With DFT-r2SCAN, we obtain for BaPo (space group Fm-3m) a shear elastic modulus of 16 GPa and a Young's modulus E of 41 GPa.
With DFT-r2SCAN, we obtain for ScIrCuAl (space group F-43m) a computed E_g^SOC of 0.00 eV.
Calculations on PtSr (space group Pnma) with DFT-r2SCAN yield an average QTAIM atomic volume of Sr of 19.5 Å³ and an average QTAIM atomic volume of Pt of 33.3 Å³.
With DFT-HSE06, we obtain for Ba₆Sb₂NSe (space group P2₁/c) a computed electronic band gap of 0.0 eV.